{"compound": "EuCm3(PO4)4", "space_group": "Cm", "method": "r²SCAN", "valence-band effective DOS at 300 K [per cm³]": 1.3e+21, "ΔE to next VB (same spin) [eV]": 0.00, "energy separation between the spin-up and spin-down valence-band maxima [eV]": 0.09}
{"compound": "Rb3VBr7", "space_group": "Cm", "method": "r²SCAN+U+rVV10", "valence-band effective DOS at 300 K [per cm³]": 1.2e+20, "ΔE to next VB (same spin) [eV]": 0.00, "energy separation between the spin-up and spin-down valence-band maxima [eV]": 0.07}
{"compound": "β-BaV2(P2O7)2", "method": "r²SCAN+U", "valence-band effective DOS at 300 K [per cm³]": 2.6e+20, "ΔE to next VB (same spin) [eV]": 0.10, "energy separation between the spin-up and spin-down valence-band maxima [eV]": 1.88}
{"compound": "Rb3Gd(PO4)2", "space_group": "P-3m1", "method": "r²SCAN", "valence-band effective DOS at 300 K [per cm³]": 4.1e+20, "ΔE to next VB (same spin) [eV]": 0.00, "energy separation between the spin-up and spin-down valence-band maxima [eV]": 0.04}
{"compound": "CuSb2Xe2F16", "space_group": "P21/c", "method": "r²SCAN+rVV10", "valence-band effective DOS at 300 K [per cm³]": 9.6e+20, "ΔE to next VB (same spin) [eV]": 0.00, "energy separation between the spin-up and spin-down valence-band maxima [eV]": 0.78}
{"compound": "Rb3CuCl5", "space_group": "Ibam", "method": "r²SCAN+rVV10", "valence-band effective DOS at 300 K [per cm³]": 1.5e+20, "ΔE to next VB (same spin) [eV]": 0.00, "energy separation between the spin-up and spin-down valence-band maxima [eV]": 0.15}
{"compound": "BaBeNpN3", "space_group": "P-1", "method": "r²SCAN", "valence-band effective DOS at 300 K [per cm³]": 4.5e+20, "ΔE to next VB (same spin) [eV]": 0.00, "energy separation between the spin-up and spin-down valence-band maxima [eV]": 1.01}
{"compound": "LiSrPuSe3", "space_group": "P21/m", "method": "r²SCAN+rVV10", "valence-band effective DOS at 300 K [per cm³]": 2.2e+19, "ΔE to next VB (same spin) [eV]": 0.31, "energy separation between the spin-up and spin-down valence-band maxima [eV]": 1.21}
{"compound": "C7H11NNiO8", "space_group": "P-1", "method": "r²SCAN+U+rVV10", "valence-band effective DOS at 300 K [per cm³]": 6.5e+20, "ΔE to next VB (same spin) [eV]": 0.20, "energy separation between the spin-up and spin-down valence-band maxima [eV]": 0.64}
{"compound": "Na3Tl3CoO8", "space_group": "R-3m", "method": "r²SCAN", "valence-band effective DOS at 300 K [per cm³]": 2.8e+20, "ΔE to next VB (same spin) [eV]": 0.00, "energy separation between the spin-up and spin-down valence-band maxima [eV]": 0.24}
{"compound": "FrEuO2", "space_group": "P63/mmc", "method": "r²SCAN", "valence-band effective DOS at 300 K [per cm³]": 2.2e+20, "ΔE to next VB (same spin) [eV]": 0.00, "energy separation between the spin-up and spin-down valence-band maxima [eV]": 1.22}
{"compound": "Cu2InF6", "space_group": "Pnnm", "method": "r²SCAN", "valence-band effective DOS at 300 K [per cm³]": 8.4e+20, "ΔE to next VB (same spin) [eV]": 0.00, "energy separation between the spin-up and spin-down valence-band maxima [eV]": 1.17}
{"compound": "Ca5Y3Mn3Ti5O24", "space_group": "P1", "method": "r²SCAN+U", "valence-band effective DOS at 300 K [per cm³]": 1e+20, "ΔE to next VB (same spin) [eV]": 0.01, "energy separation between the spin-up and spin-down valence-band maxima [eV]": 1.91}
{"compound": "Ag2PdF8", "space_group": "P21/c", "method": "r²SCAN", "valence-band effective DOS at 300 K [per cm³]": 4.9e+20, "ΔE to next VB (same spin) [eV]": 0.00, "energy separation between the spin-up and spin-down valence-band maxima [eV]": 0.09}
{"compound": "Fr2NbCl6", "space_group": "Fm-3m", "method": "r²SCAN+rVV10", "valence-band effective DOS at 300 K [per cm³]": 1.2e+21, "ΔE to next VB (same spin) [eV]": 2.46, "energy separation between the spin-up and spin-down valence-band maxima [eV]": 2.52}
{"compound": "V3O5F", "space_group": "P2/m", "method": "r²SCAN+U", "valence-band effective DOS at 300 K [per cm³]": 3.6e+20, "ΔE to next VB (same spin) [eV]": 0.02, "energy separation between the spin-up and spin-down valence-band maxima [eV]": 1.65}
{"compound": "Sc2CrSbO8", "space_group": "Cmmm", "method": "r²SCAN+U", "valence-band effective DOS at 300 K [per cm³]": 3.5e+19, "ΔE to next VB (same spin) [eV]": 0.50, "energy separation between the spin-up and spin-down valence-band maxima [eV]": 0.11}
{"compound": "K3Np2PuTe6", "space_group": "C2/m", "method": "r²SCAN+rVV10", "valence-band effective DOS at 300 K [per cm³]": 6.4e+19, "ΔE to next VB (same spin) [eV]": 0.01, "energy separation between the spin-up and spin-down valence-band maxima [eV]": 0.85}
{"compound": "Ge2VO6", "space_group": "P21/c", "method": "r²SCAN+U", "valence-band effective DOS at 300 K [per cm³]": 3.3e+20, "ΔE to next VB (same spin) [eV]": 0.00, "energy separation between the spin-up and spin-down valence-band maxima [eV]": 1.50}
{"compound": "RbEu(SeO4)2", "space_group": "C2/m", "method": "r²SCAN", "valence-band effective DOS at 300 K [per cm³]": 4e+20, "ΔE to next VB (same spin) [eV]": 0.02, "energy separation between the spin-up and spin-down valence-band maxima [eV]": 0.36}
{"compound": "Na3Ni3AsO8", "space_group": "P-1", "method": "r²SCAN+U", "valence-band effective DOS at 300 K [per cm³]": 2e+20, "ΔE to next VB (same spin) [eV]": 0.00, "energy separation between the spin-up and spin-down valence-band maxima [eV]": 0.95}
{"compound": "Tl2MnVF6", "space_group": "Fm-3m", "method": "r²SCAN+U", "valence-band effective DOS at 300 K [per cm³]": 4.5e+21, "ΔE to next VB (same spin) [eV]": 0.00, "energy separation between the spin-up and spin-down valence-band maxima [eV]": 2.13}
{"compound": "BaZnAm2O5", "space_group": "I4/mcm", "method": "r²SCAN", "valence-band effective DOS at 300 K [per cm³]": 8.3e+19, "ΔE to next VB (same spin) [eV]": 0.04, "energy separation between the spin-up and spin-down valence-band maxima [eV]": 1.97}
{"compound": "NiCO4", "space_group": "P21", "method": "r²SCAN+U", "valence-band effective DOS at 300 K [per cm³]": 1.3e+21, "ΔE to next VB (same spin) [eV]": 0.00, "energy separation between the spin-up and spin-down valence-band maxima [eV]": 0.01}